Computed values

At the revPBE+D3 level, Ca<sub>12</sub>Al<sub>14</sub>O<sub>33</sub> (I-4) shows a unit-cell volume (118 atoms) of 1731 Å³.
According to r²SCAN, NiAl (R-3m) has a unit-cell volume (hexagonal axes) of 73.23 Å³ and a number of formula units Z of 3.
According to MACE-MPA-0 (machine-learned potential), CeRu2Si2 (I4/mmm) has a unit-cell volume of 172.3 Å³, a number of formula units Z of 2 and a volume per atom of 17.23 Å³.
According to r²SCAN, NiPd3Zn12 (P4/mmm) has a unit-cell volume (Z = 1) of 216.8 Å³.
At the PET-OMat-S (machine-learned potential) level, Zr<sub>2</sub>PdAl<sub>3</sub> (P6<sub>3</sub>/mmc) shows a unit-cell volume (Z = 2) of 209.8 Å³.
At the PBEsol level, CaLaAl<sub>2</sub>Si<sub>2</sub> (P-3m1) shows a unit-cell volume of 131.5 Å³ and a number of atoms in the cell of 6.
According to HISS, CoAg7 (I4/mmm) has a unit-cell volume of 276.1 Å³, a number of formula units Z of 2 and a volume per atom of 17.26 Å³.
At the r²SCAN level, Ag<sub>2</sub>HgSiSe<sub>3</sub>Te (Cm) shows a unit-cell volume (16 atoms) of 434.3 Å³.
At the rev-vdW-DF2 level, HfTiTeS2Se (P1) shows a unit-cell volume of 284.8 Å³ and a number of formula units Z of 2.
According to HSE06, NiAgIn<sub>4</sub> (P4/mmm) has a unit-cell volume of 130.4 Å³ and a number of atoms in the cell of 6.
At the r2SCAN+D3(BJ)-ATM level, Mg<sub>2</sub>ZnO<sub>3</sub> (Ama2) shows a unit-cell volume (Z = 4) of 343.9 Å³.
At the r2SCAN+D3(BJ)-ATM level, RhCu<sub>2</sub>In (Cmmm) shows a unit-cell volume of 112.4 Å³, a number of formula units Z of 2 and a volume per atom of 14.05 Å³.
At the LDA level, Zn<sub>3</sub>SeC<sub>3</sub> (P-6m2) shows a unit-cell volume of 85.19 Å³ and a number of formula units Z of 1.
At the LDA level, ordered Zr<sub>0.5</sub>Ti<sub>0.5</sub>S<sub>2</sub> (P-4m2) shows a unit-cell volume of 110.2 Å³, a number of atoms in the cell of 6 and a volume per atom of 18.37 Å³.
At the r2SCAN+rVV10 level, BaPtBi (P-6m2) shows a unit-cell volume of 92.16 Å³ and a number of atoms in the cell of 3.
According to r²SCAN, MgGeAs2 (I-42d) has a unit-cell volume of 394.2 Å³ and a number of atoms in the cell of 16.
At the PBEsol level, K2ScTlI6 (R3) shows a unit-cell volume (hexagonal axes, Z = 3) of 1290 Å³ and a volume per atom of 43.01 Å³.
According to HSE06, CsPSSe<sub>2</sub> (Immm) has a unit-cell volume of 718.2 Å³, a number of formula units Z of 4 and a volume per atom of 35.91 Å³.
According to PET-MAD-S 1.6 (machine-learned potential), Rb<sub>3</sub>WO<sub>3</sub>F<sub>3</sub> (R3) has a unit-cell volume (hexagonal axes, 30 atoms) of 569.0 Å³.
At the r2SCAN+SOC level, Pd<sub>2</sub>Si (Fm-3m) shows a unit-cell volume (12 atoms) of 183.8 Å³.
At the AM05 level, Au<sub>2</sub>ClBr (Amm2) (remark: doubtful: it relaxed to a cell whose proportions differ from the given one's by over 8%) shows a unit-cell volume of 168.1 Å³ and a number of formula units Z of 2.
According to PBEsol, RbLiCaTe<sub>2</sub> (I-4m2) has a unit-cell volume of 355.3 Å³ and a number of atoms in the cell of 10.
At the PBE level, V2FeNiS2 (Pm) shows a unit-cell volume of 76.26 Å³ and a number of atoms in the cell of 6.
According to OFR2, CuNiAl3 (Cmcm) has a unit-cell volume of 261.2 Å³ and a number of formula units Z of 4.
According to EAM (force field), Pt<sub>5</sub>Ag<sub>4</sub> (I4/mmm) has a unit-cell volume (18 atoms) of 275.0 Å³.
According to HSE03, VRhGa (I4mm) has a unit-cell volume of 80.94 Å³ and a number of formula units Z of 2.
According to HSE12s, LaFeGe (I4<sub>1</sub>md) (remark: not the ground state) has a unit-cell volume (Z = 4) of 288.5 Å³ and a volume per atom of 24.04 Å³.
According to PBEsol, Hf<sub>4</sub>Co<sub>2</sub>SnSb (P-1) has a unit-cell volume (16 atoms) of 302.0 Å³.
According to HSE06, PdAuNiSn<sub>2</sub> (P3m1) has a unit-cell volume of 91.16 Å³ and a number of atoms in the cell of 5.
At the r²SCAN level, high-pressure hexagonal Li<sub>2</sub>CO<sub>3</sub> shows a unit-cell volume of 96.04 Å³, a number of formula units Z of 2 and a volume per atom of 8.003 Å³.
According to HSE06, Ba2MnTeO6 (Fm-3m) has a unit-cell volume of 554.4 Å³ and a number of formula units Z of 4.
At the vdW-DF-C09 level, Mg<sub>2</sub>Al<sub>2</sub>S<sub>2</sub>Se<sub>3</sub> (P-3m1) shows a unit-cell volume (Z = 1) of 198.4 Å³.